Simulation summary

formula; symmetry; theory; result
tetragonal PdHf3; P4/mmm; r2SCAN; "unit cell volume (4 atoms) 79.72 Å³; volume per atom 19.93 Å³"
tetragonal Al2CoRu; P4/mmm; MACE-MPA-0 (machine-learned potential); cell volume (4 atoms) 50.65 Å³
hexagonal Al6Zn2Cu; P-62m; HISS; "unit-cell volume 139.0 Å³; number of atoms in the cell 9"
tetragonal Rh2Ta; I41/amd; PET-OMat-S (machine-learned potential); "unit cell volume (Z = 8) 364.9 Å³; volume per atom 15.21 Å³"